Ti3Cu3O (Fd-3m)
functional: r2SCAN, harmonic
maximum phonon wavenumber at the r2SCAN level: 509 cm^-1
minimum r2SCAN phonon frequency at cell-doubling zone-boundary points (negative if imaginary): 79 cm^-1
r2SCAN first phonon gap ω_top/ω_bottom (no gap = 1): 1.44
volumetric heat capacity at 298 K in the harmonic approximation (r2SCAN): 2.96 MJ/(m³·K)

Mg4MnSe5 (Cm)
functional: r2SCAN+rVV10
formation energy: -1.34 eV atom⁻¹

Ga2NbTi (Amm2, No. 38)
functional: r2SCAN
400–700 nm absorption cross section per volume of a sphere in water in the small-particle limit: 14 μm²/μm³
700–1350 nm absorption cross section per volume of a sphere in water in the small-particle limit: 5.3 μm²/μm³

weberite-type Ag2F7InMg
functional: r2SCAN
shear elastic modulus: 24.7 GPa
Young's modulus E: 66.6 GPa
Poisson's ratio: 0.35
density: 5.26 g cm⁻³
bulk modulus −V(∂P/∂V): 72.0 GPa
A^U: 0.23